Simulation summary

When Ba2Pd6CuP in R-3m is calculated with PET-OMat-S (machine-learned potential), the unit-cell volume (hexagonal axes) is 637.4 Å³ and the number of formula units Z is 3.
When MgZn3Se4 in Cm is calculated with vdW-DF2, the volume of the unit cell is 425.8 Å³, the number of atoms in the cell is 16 and the volume per atom is 26.61 Å³.
We ran revPBE+D3 on rutile FeF2 in P42/mnm (remark: D3 may have made this false) and found that its volume of the conventional unit cell (Z = 2) is 74.76 Å³ and its volume per atom is 12.46 Å³.
We ran PBEsol on EuCdPb in P63mc and found that its unit cell volume (Z = 2) is 165.5 Å³.
We ran PBE on silver metavanadate (AgVO₃) in C2/m and found that its unit cell volume is 2368 Å³ and its number of formula units Z is 8.
We ran r²SCAN+rVV10 on GaCdAsO in P1̄ and found that its cell volume V (32 atoms) is 612.8 Å³.
When V2NbSb in Ama2 is calculated with SevenNet-0 (machine-learned potential), the volume of the conventional unit cell is 263.5 Å³ and the number of atoms in the cell is 16.
When NiRu₂Mo in P4/mmm is calculated with rMS-RPBEl, the unit cell volume is 52.88 Å³, the number of atoms in the cell is 4 and the volume per atom is 13.22 Å³.
When LiV3O6 in P1 is calculated with r²SCAN+U+rVV10, the conventional cell volume is 96.90 Å³ and the number of atoms in the cell is 10.
We ran r²SCAN+SOC on LaAgGa6 in P4/mmm and found that its unit cell volume is 158.0 Å³ and its number of formula units Z is 1.
When FeMnSi₄ in P4/mmm is calculated with r2SCAN, the unit cell volume (6 atoms) is 75.12 Å³.
When BiMg3Al5Te9 in P1 is calculated with r²SCAN+rVV10, the unit cell volume (Z = 1) is 579.2 Å³.